compound & space group & system & method & δ(Os) relative to the ¹⁸⁹Ir source [mm/s] \\
\hline
cubic Laves phase ThOs$_2$ & - & recoil-free γ-ray resonance absorption by osmium-189 & r²SCAN & -1.22 \\
NaOsCl$_6$ & P4$_2$/m & recoil-free γ-ray resonance absorption by osmium-189 & r2SCAN+rVV10 & 0.12 \\